DFT results

Formula	Space group	Case	Theory	Result
Co3LiSi2	#164	-	r2SCAN	ρ 6.59 g/cc; energy relative to the most stable decomposition products -41 meV atom⁻¹; cohesive energy (E_coh) 4.58 eV atom⁻¹; density of states at the Fermi level 0.22 per eV per atom
YP5O14	C2/c	-	r2SCAN	ρ 3.02 g/cc; energy relative to the most stable decomposition products -22 meV atom⁻¹; cohesive energy (E_coh) 5.58 eV atom⁻¹
Co4YB	#191	nonmagnetic calculation	r2SCAN	ρ 7.86 g/cc; cohesive energy (E_coh) 4.94 eV atom⁻¹; density of states at the Fermi level 1.083 per eV per atom
Zn2Sc2(CN2)5	P-1	-	r2SCAN+D4	ρ 3.10 g/cc
Hf9Fe2Ni6	P-31m	-	r2SCAN	ρ 12.33 g/cc; energy relative to the most stable decomposition products 138 meV atom⁻¹; cohesive energy (E_coh) 5.82 eV atom⁻¹; density of states at the Fermi level 0.65 per eV per atom
ScCuBaS3	#63	-	r2SCAN+rVV10	ρ 4.50 g/cc; energy relative to the most stable decomposition products -76 meV atom⁻¹; cohesive energy (E_coh) 5.22 eV atom⁻¹
Mo9Ba4S22	#1	-	r2SCAN+rVV10	ρ 4.72 g/cc; energy relative to the most stable decomposition products 48 meV atom⁻¹; cohesive energy (E_coh) 5.01 eV atom⁻¹
TbBiTe3	R3m	-	r2SCAN+rVV10	ρ 7.21 g/cc; energy relative to the most stable decomposition products 25 meV atom⁻¹